At the r2SCAN meta-GGA level, orthorhombic Ni4GaGe3 in Pmc2_1, No. 26 shows a cell volume V of 211.7 Å³ and a number of formula units Z of 2.

According to PET-OMat-S (machine-learned potential), orthorhombic CoNi2Ge6 in Immm, No. 71 has a unit-cell volume (Z = 2) of 276.3 Å³.

At the optB86b-vdW level, Ta4W3Al in Pmmm shows a cell volume V of 134.2 Å³ and a number of atoms in the cell of 8.

At the r2SCAN meta-GGA level, B2 YMg shows a unit-cell volume of 55.40 Å³, a number of formula units Z of 1 and a volume per atom of 27.70 Å³.

At the HSE06 hybrid DFT level, tetragonal Mo4IrRhCo2 in P4/mmm, No. 123 shows a conventional cell volume (8 atoms) of 107.8 Å³.

According to GFN1-xTB (tight binding), trigonal In2Ga3AlN6 in P3m1, No. 156 has a unit-cell volume (Z = 1) of 170.0 Å³.

According to PET-OMAD-S+D3(BJ) (machine-learned potential), monoclinic Bi2Sb4Te9 in C2/m, No. 12 has a volume of the conventional unit cell (30 atoms) of 907.8 Å³.

At the r2SCAN+D3(BJ)-ATM level, monoclinic Y2NBr3 in C2/m, No. 12 shows a volume of the conventional unit cell of 618.8 Å³ and a number of formula units Z of 4.

According to PET-OMAD-S (machine-learned potential), monoclinic PbHfH6 in C2/m, No. 12 has a unit cell volume (16 atoms) of 137.4 Å³.

At the revPBE level, hexagonal HfCo3B2 in P6/mmm, No. 191 shows a conventional cell volume of 62.64 Å³, a number of atoms in the cell of 6 and a volume per atom of 10.44 Å³.

At the GGA-PBE level, orthorhombic ZrFePd in Imma, No. 74 shows a unit cell volume (12 atoms) of 193.9 Å³ and a volume per atom of 16.16 Å³.

According to PET-OMat-S (machine-learned potential), orthorhombic TaRh2 in Cmcm, No. 63 has a unit cell volume (Z = 4) of 183.5 Å³.

At the r2SCAN meta-GGA level, rhombohedral Pb4Cu3RuO12 in R3, No. 146 shows a unit-cell volume (hexagonal axes) of 744.0 Å³ and a number of formula units Z of 3.

At the GGA-PBEsol level, BaMgPdCd in Cm shows a unit-cell volume (8 atoms) of 218.3 Å³ and a volume per atom of 27.29 Å³.

According to r2SCAN+rVV10, tetragonal CaMg8Ga4 in I4/mmm, No. 139 has a conventional cell volume of 538.7 Å³ and a number of formula units Z of 2.

At the GGA-PBEsol level, TaGeSi in Cm shows a unit cell volume (Z = 8) of 363.1 Å³.